Simulation summary

CeNi in R-3m by OFR2 → unit-cell volume (hexagonal axes, 6 atoms) 102.9 Å³, volume per atom 17.14 Å³
Li2NbSbO6 in R3 by DFT-PBE → unit cell volume (hexagonal axes, 30 atoms) 357.8 Å³
cubic Laves phase LuAl2 in Fd-3m by DFT-PBEsol → unit-cell volume (24 atoms) 452.7 Å³, volume per atom 18.86 Å³
Hf2TaAu in P4/mmm by DFT-HSE06 (remark: doubtful: it relaxed to a cell whose proportions differ from the given one's by over 8%) → volume of the unit cell 79.87 Å³, number of atoms in the cell 4
NaSn(C2O4)F·H2O in P-1 by r2SCAN+rVV10 → cell volume V 289.9 Å³, number of atoms in the cell 24
ZrTiO4 in I-4m2 by DFT-PBEsol → unit cell volume (12 atoms) 153.3 Å³, volume per atom 12.77 Å³
KEuHfNbO6 in P4/nmm by DFT-PBEsol → unit cell volume 264.9 Å³, number of atoms in the cell 20
Pd5AuBi4 in Immm by PET-OMAD-S (machine-learned potential) → unit cell volume (20 atoms) 413.3 Å³
Al6C3N2 in R-3m by DFT-r2SCAN → cell volume (hexagonal axes, 33 atoms) 369.6 Å³, volume per atom 11.20 Å³
Ba4SSe3 in Cmmm by DFT-PBEsol → volume of the conventional unit cell 547.9 Å³, number of formula units Z 2
K2SeBr6 in Fm-3m by DFT-PBEsol → unit cell volume (Z = 4) 1109 Å³
InB4NSb4 in R3m by r2SCAN+SOC → unit-cell volume (hexagonal axes, 30 atoms) 534.3 Å³
C9H6FNO3Te in P-1 by HSE06+D3 → cell volume V 470.9 Å³, number of formula units Z 2, volume per atom 11.21 Å³
Zr2InS in R3m by DFT-PBEsol → volume of the conventional unit cell (hexagonal axes) 242.7 Å³, number of atoms in the cell 12
CaMg2InO in P4/mmm by DFT-r2SCAN → cell volume (Z = 1) 92.74 Å³
ZrTiNbSb in I4/mmm by DFT-r2SCAN → volume of the unit cell (Z = 4) 314.7 Å³
Hf2Pd in I4/mmm by DFT-PBE → unit-cell volume 117.5 Å³, number of formula units Z 2, volume per atom 19.59 Å³
Pb3C2Ge in I-4m2 by revPBE → unit cell volume (12 atoms) 288.7 Å³, volume per atom 24.06 Å³
Li4CoHfO6 in C2 by r2SCAN+U → cell volume (24 atoms) 217.7 Å³
Nb3Al4 in I4/mmm by PET-OMat-S (machine-learned potential) → unit cell volume 242.0 Å³, number of atoms in the cell 14, volume per atom 17.29 Å³
ZrHfTi2O8 in P-1 by MACE-MPA-0 (machine-learned potential) → conventional cell volume 141.6 Å³, number of atoms in the cell 12
cubic perovskite PbSnO3 by SevenNet-0 (machine-learned potential) → volume of the conventional unit cell 70.20 Å³, number of formula units Z 1
CaMgCd2Cl8 in P2/m by MACE-MPA-0+D3(BJ) (machine-learned potential) → cell volume (Z = 1) 292.0 Å³
zinc-blende TaC by DFT-PBE → unit-cell volume 111.3 Å³, number of atoms in the cell 8
Fe3Pd4Ni2Si3 in P-3m1 by MACE-MPA-0 (machine-learned potential) → unit cell volume 156.0 Å³, number of atoms in the cell 12
Cd2AgAu5 in I4/mmm by DFT-HSE06 → volume of the unit cell (Z = 2) 289.9 Å³
Pb3InTe4 in Fm-3m by r2SCAN+rVV10 → volume of the unit cell (Z = 8) 2147 Å³
CaMg2CdO4 in Cmmm by SG4 → volume of the conventional unit cell (Z = 2) 186.4 Å³
Y2ScBiS6 in C2/m by DFT-PBEsol → cell volume V (Z = 2) 433.4 Å³
GaAlNAs in P3m1 by DFT-PBEsol → unit-cell volume 64.23 Å³, number of formula units Z 1, volume per atom 16.06 Å³
IrAl8 in I4/mmm by PET-OMat-S (machine-learned potential) → unit cell volume 280.5 Å³, number of atoms in the cell 18
Bi2TeSe2 in Cm by DFT (LDA) → volume of the conventional unit cell 596.3 Å³, number of atoms in the cell 20